(1 1 0) Ni$_{7}$Pt surface (Fm$\bar{3}$m, #225), terminated by a half-occupied layer of Ni, with Ni$_{3}$Pt beneath | r2SCAN | surface energy per unit area: 2.37 J/m²
(0 1 3) Ca$_{5}$Pb$_{2}$O$_{8}$ surface (Immm, #71) | r2SCAN | surface energy per unit area: 0.99 J/m²
(11$\bar{2}$0) Sr$_{2}$AsCl surface (R$\bar{3}$m, #166), 11.1-Å-thick slab | r2SCAN | surface energy per unit area: 0.74 J/m²
(01$\bar{1}$2) PrIrH$_{6}$ surface (R$\bar{3}$m, #166) | r2SCAN | surface energy per unit area: 0.44 J/m²
(1 0 $\bar{1}$) EuSnI$_{4}$ surface (P2/m, #10) | r2SCAN | surface energy per unit area: 0.10 J/m²
(3 1 $\bar{3}$) ScGa$_{3}$N$_{4}$ surface (Cm, #8) | r2SCAN | surface energy per unit area: 1.64 J/m²
(0 0 1) La$_{2}$Ni$_{7}$Al$_{3}$ surface (P2/m, #10), non-spin-polarized | r2SCAN+rVV10 | surface energy per unit area: 1.57 J/m²
(1 0 0) Sc$_{4}$SnO surface (C2/c, #15) | r2SCAN | surface energy per unit area: 1.13 J/m²
(1 0 2) Cd$_{3}$ZnTe$_{4}$ surface (I$\bar{4}$2m, #121), Te-terminated, with Cd$_{3}$ZnTe$_{2}$ beneath | r2SCAN+rVV10 | surface energy per unit area: 0.39 J/m²
InO(OH) (Pmn2$_{1}$, #31), (0 0 1) surface plane | r2SCAN+rVV10 (remark: may be polar) | surface energy per unit area: 1.13 J/m²
Rb2Pb(SeO3)2 (R-3m), (01-15) surface | r2SCAN+rVV10 | surface energy per unit area: 0.28 J/m²
(1 0 0) spinel Ni$_{2}$GeO$_{4}$ surface | r2SCAN+U+rVV10 (remark: may be polar) | surface energy per unit area: 1.94 J/m²
(1 0 0) Mg$_{3}$Ga$_{2}$P$_{4}$ surface (C2/c, #15) | r2SCAN+rVV10 | surface energy per unit area: 0.57 J/m²
(0 1 0) AgZnInSe$_{3}$ surface (Cm, #8), 6.2-Å-thick slab | BEEF-vdW (remark: doubtful: it includes the strain energy of another functional's geometry) | surface energy per unit area: 0.33 J/m²
(0 1 0) PbTi$_{3}$O$_{7}$ surface (P2$_{1}$/m, #11) | r2SCAN+rVV10 | surface energy per unit area: 0.97 J/m²
(0 3 1) Co$_{3}$AlSi$_{5}$ surface (Imm2, #44), non-spin-polarized | r2SCAN | surface energy per unit area: 1.66 J/m²
(10$\bar{1}$2) Nb$_{4}$SiC$_{3}$ MAX phase surface | r2SCAN | surface energy per unit area: 2.17 J/m²
(0001) Ta$_{4}$Mo surface (R$\bar{3}$m, #166), 14.1-Å-thick slab | TM (remark: doubtful: it includes the strain energy of another functional's geometry) | surface energy per unit area: 3.79 J/m²
(1 0 0) Cd$_{2}$SnSiAs$_{4}$ surface (I$\bar{4}$, #82), 12.0-Å-thick slab | HSE06 | surface energy per unit area: 0.69 J/m²
(1 0 0) LiTi$_{2}$TaN$_{4}$ surface (Pmma, #51) | r2SCAN | surface energy per unit area: 1.27 J/m²
(1 1 0) L21 TiRu$_{2}$Si surface, 6.3-Å-thick slab | HSE06 (remark: doubtful: it includes the strain energy of another functional's geometry) | surface energy per unit area: 2.96 J/m²
Nd6O7Se2 (P2/m), (001) surface | r2SCAN | surface energy per unit area: 0.74 J/m²
(2 0 $\bar{1}$) Al$_{4}$TiO$_{8}$ surface (C2/m, #12) | r2SCAN | surface energy per unit area: 1.05 J/m²
(1 1 1) Sb$_{6}$O$_{13}$ surface (Cm, #8) | r2SCAN+rVV10 (remark: may be polar) | surface energy per unit area: 1.20 J/m²